[MACE-MPA-0 (machine-learned potential)] orthorhombic C1 Si5 (space group Imm2) (remark: doubtful: it relaxed to a cell whose proportions differ from the given one's by over 8%): unit cell volume (12 atoms) = 196.0 Å³
[DFT-r2SCAN] trigonal Ga1 O3 Si1 (space group P-31m): unit cell volume (Z = 2) = 114.7 Å³, volume per atom = 11.47 Å³
[PET-OMAD-S (machine-learned potential)] monoclinic Ga1 In2 Sb3 (space group Cc): unit cell volume = 778.4 Å³, number of formula units Z = 4
[PET-OMAD-S+D3(BJ) (machine-learned potential)] rhombohedral S2 Sc2 Se1 (space group R-3m): unit cell volume (hexagonal axes) = 307.4 Å³, number of formula units Z = 3, volume per atom = 20.50 Å³
[r2SCAN+D3(BJ)] monoclinic Ga2 Sc2 Se3 Te3 (space group P2/m): unit cell volume = 265.2 Å³, number of formula units Z = 1
[optB88-vdW] triclinic Sr2 Te3 (space group P-1): unit cell volume = 188.8 Å³, number of formula units Z = 1
[DFT-r2SCAN] rhombohedral Ba2 Cd11 Pd6 (space group R-3m): unit cell volume (hexagonal axes) = 1208 Å³, number of atoms in the cell = 57
[DFT-r2SCAN] MnNi6Pt12 (space group R-3): unit cell volume (hexagonal axes) = 796.3 Å³, number of formula units Z = 3
[r2SCAN+rVV10] orthorhombic Ni1 S5 Ta2 (space group Cmcm): unit cell volume = 630.4 Å³, number of atoms in the cell = 32
[DFT-r2SCAN] monoclinic Al13 Os4 (space group C2/m): unit cell volume (34 atoms) = 519.2 Å³, volume per atom = 15.27 Å³
[DFT-PBEsol] monoclinic C1 K1 O2 (space group C2/m): unit cell volume = 241.0 Å³, number of atoms in the cell = 16
[DFT-PBEsol] A15 V3Pd (space group Pm-3n): unit cell volume (8 atoms) = 107.2 Å³
[EAM (force field)] tetragonal Co3 Fe2 Pt5 (space group P4/mmm): unit cell volume = 128.5 Å³, number of formula units Z = 1, volume per atom = 12.85 Å³
[vdW-DF3-opt1] monoclinic F6 Hg1 P6 Zn2 (space group C2/m): unit cell volume (Z = 2) = 472.4 Å³, volume per atom = 15.75 Å³
[SevenNet-l3i5 (machine-learned potential)] tetragonal Cu1 Ni1 Ru2 (space group P4/mmm): unit cell volume = 51.56 Å³, number of formula units Z = 1
[r2SCAN0+SOC] orthorhombic Cl3 Cs1 Li2 (space group Immm): unit cell volume (12 atoms) = 289.0 Å³, volume per atom = 24.08 Å³
[HSE06+D3] orthorhombic Cl1 Mn1 O3 (space group Cmc2_1): unit cell volume = 354.2 Å³, number of formula units Z = 4
[MACE-MPA-0 (machine-learned potential)] rhombohedral In6 Te1 (space group R-3m): unit cell volume (hexagonal axes) = 1667 Å³, number of atoms in the cell = 42
[r2SCAN+U] YMn3Al4O12 (space group Im-3): unit cell volume (40 atoms) = 369.2 Å³
[AM05] triclinic Br5 Nb1 (space group P-1) (remark: it relaxed far from the starting structure): unit cell volume (Z = 2) = 1383 Å³
[r2SCAN+rVV10] LuScW2N6 (space group R3): unit cell volume (hexagonal axes, Z = 3) = 351.6 Å³, volume per atom = 11.72 Å³
[DFT-r2SCAN] orthorhombic Ag2 Mg1 S4 Sn1 (space group I222): unit cell volume (16 atoms) = 371.8 Å³
[DFT-r2SCAN] TaW2N3 (space group P-6m2): unit cell volume = 62.27 Å³, number of formula units Z = 1
[r2SCAN+rVV10] triclinic C14H11NO4S (space group P-1): unit cell volume = 626.8 Å³, number of formula units Z = 2, volume per atom = 10.11 Å³